Simulation summary

According to PBE+D3(BJ), molybdenum mononitride (MoN) (I4/mmm) has a volume of the unit cell of 91.03 Å³ and a number of atoms in the cell of 8. At the MACE-MPA-0 (machine-learned potential) level, Fe3Ru3ZrHf2Si3 (Imm2) shows a volume of the unit cell of 335.1 Å³ and a number of atoms in the cell of 24. At the MACE-MPA-0 (a learned potential that was trained on PBE), at its own relaxed structure and not DFT's level, α-ThC2 (C2/c) shows a volume of the unit cell of 189.7 Å³ and a number of atoms in the cell of 12. According to r²SCAN+D3(BJ)-ATM, ZnPdRhY (F-43m) has a volume of the unit cell of 268.7 Å³ and a number of atoms in the cell of 16. At the r²SCAN level, SrAu5Hg (I-4m2) shows a volume of the unit cell of 292.2 Å³, a number of formula units Z of 2 and a volume per atom of 20.87 Å³. At the r²SCAN level, CoLu2 (I4/mcm) shows a volume of the unit cell of 258.4 Å³ and a number of formula units Z of 4. At the r²SCAN level, Pd4Co5Lu (I4/mmm) shows a volume of the unit cell of 546.8 Å³, a number of atoms in the cell of 40 and a volume per atom of 13.67 Å³. According to HSE06, Pt5La2Si2 (P4/mmm) has a volume of the unit cell of 166.6 Å³ and a number of atoms in the cell of 9.